First-principles data

| formula | space group | system | method | formation enthalpy [eV/atom] |
|---|---|---|---|---|
| monoclinic Pb₃SeSI₂ | Cm | 1/1 superlattice | DFT-r2SCAN | -0.77 |
| tetragonal FeCoAl₂ | P4/mmm | - | DFT-r2SCAN | -0.35 |
| cubic V₃W₅ | Im3̄m | - | DFT-r2SCAN | -0.09 |
| tetragonal ErCr₄Al₈ | I4/mmm | - | DFT-PBEsol | -0.20 |